Calculated properties

DFT (r2SCAN) gives a (010)-oriented orthorhombic Ir3Li surface in #44 a surface energy of 2.32 J/m². r2SCAN+rVV10 with the gap of HSE06, with independent particles gives trigonal ordered LiIn1.75Al0.25GeSb in #156 a film's extinction coefficient k at 365 nm of 3.22 and a film's refractive index n at 365 nm of 3.42.